First-principles data

1. W7Ta (#123), ε_biax = +2% in the (100) plane: LAK mean density of states in a window of roughly ±0.2 eV centred on EF 0.311 states/eV per atom
2. Ca4Rb3F12 (#204): r2SCAN magnetic Curie temperature 30 K, TMF 44 K, θCW 44 K, magnon bandwidth 474 meV
3. SnGaAgTe4 (#82): r2SCAN (remark: signs depend on the cell's orientation) NLO coefficient d14 192 pm/V, NLO coefficient d31 -60.9 pm/V
4. MoNb2 (#63): PBEsol cell volume per atom 16.7 Å3/atom
5. Sc2O2Te (I4/mmm), holes: HSE06 + SOC Seebeck coefficient at 600 K and a carrier concentration of 1e+18 cm⁻³ 426 uV/K, Seebeck coefficient at 600 K and a carrier concentration of 1e+19 cm⁻³ 454 uV/K, Seebeck coefficient at 600 K and a carrier concentration of 1e+20 cm⁻³ 265 uV/K, Seebeck coefficient at 600 K and a carrier concentration of 1e+21 cm⁻³ 81 uV/K
6. AgY2Mg (#123): PBEsol Debye temperature derived from elastic moduli 262.1 K
7. ThCu2Ra2Se5 (#12): r²SCAN+rVV10 principal EFG component Vzz at the Ra site -11.2 ×10²¹ V/m², radium electric field gradient (EFG) asymmetry parameter 0.59, principal EFG component Vzz at the Cu site 1.26 ×10²¹ V/m², copper electric field gradient (EFG) asymmetry parameter 0.16, magnitude of e²qQ/h at the Cu site 6.72 MHz, highest pure quadrupole resonance frequency of copper 3.38 MHz
8. TiCr2In2S6 (#12): HSE06 calculated smallest valence-to-conduction band separation at the same k-point 0.89 eV
9. Rh6LiSi4 (#187): PET-MAD-S 1.6 (machine-learned potential) polycrystalline shear modulus in the Voigt-Reuss-Hill approximation 73.90 GPa, VRH Young's modulus 196.3 GPa, single-crystal elastic constant C11 290.8 GPa, single-crystal elastic constant C12 148.9 GPa, single-crystal elastic constant C13 153.9 GPa, single-crystal elastic constant C33 228.9 GPa
10. Y2Si (#189): r2SCAN L* 75, a* value -2, b* (CIELAB color) 3, chroma (C*ab) 4
11. FeNbP (#62): r2SCAN Drude plasma energy 1.8 eV, root-mean-square Fermi velocity 0.25 ×10⁶ m/s, ω_log 27 meV, coupling-weighted RMS phonon energy 32 meV, λ⟨(ħω)²⟩ 140 meV², energy below which phonons contribute 50% of the EPC constant λ 27 meV
12. InZn2AgS4 (#121): r²SCAN + SOC Seebeck coefficient at zero doping and T = 900 K -579 uV/K